Task: estimate the r2SCAN with HSE06 band edges result for an aluminum antisite on the tantalum site in aluminum orthotantalate (C2/m).
Answer: unpaired electron number in the q = +2 state 0.00, unpaired electron number in the q = +1 state 1, unpaired electron number in the q = -1 state 1 and unpaired electron number in the q = -2 state 0.00

Q: What does r2SCAN with HSE06 band edges give for O vacancy in alpha-Al2O3 (R-3c)?
A: The unpaired electron number in the q = +2 state is 0.00, the unpaired electron number in the q = +1 state is 1, the unpaired electron number in the q = 0 state is 0.00 and the unpaired electron number in the q = -1 state is 1.

Task: estimate the r2SCAN with HSE06 band edges result for sulfur substituting for nitrogen in calcium carbodiimide (R3̄m).
Answer: unpaired electron number in the q = +1 state 0.00, unpaired electron number in the q = 0 state 1 and unpaired electron number in the q = -1 state 0.00

Task: estimate the r2SCAN with HSE06 band edges result for aluminum substituting for hafnium in ordered Hf₀.₈₇₅Zr₀.₁₂₅O₂ (P1̄) (site 2i at 0.33 0.09 0.97).
Answer: unpaired electron number in the q = +2 state 1, unpaired electron number in the q = +1 state 0.00, unpaired electron number in the q = 0 state 1 and unpaired electron number in the q = -1 state 0.00

Q: What does r2SCAN with HSE06 band edges give for Pt vacancy in PtP2O6 (Pmna) (remark: further charges may be stable)?
A: The unpaired electron number in the q = -1 state is 1 and the unpaired electron number in the q = -2 state is 0.00.

Task: estimate the r2SCAN with HSE06 band edges result for a native cobalt interstitial in MgCoBO₄ (Pnma).
Answer: unpaired electron number in the q = +3 state 0.00, unpaired electron number in the q = +2 state 3, unpaired electron number in the q = 0 state 5 and unpaired electron number in the q = -1 state 4

Q: What does r2SCAN with HSE06 band edges give for aluminum substituting for carbon in diberyllium carbide (Fm3̄m) (remark: further charges may be stable)?
A: The unpaired electron number in the q = +3 state is 0.00, the unpaired electron number in the q = +2 state is 1, the unpaired electron number in the q = +1 state is 0.00, the unpaired electron number in the q = 0 state is 1 and the unpaired electron number in the q = -1 state is 0.00.

Task: estimate the r2SCAN with HSE06 band edges result for beryllium substituting for boron in alpha-neodymium metaborate (site 4e at 0 0.78 0.25) (remark: further charges may be stable).
Answer: unpaired electron number in the q = 0 state 1 and unpaired electron number in the q = -1 state 0.00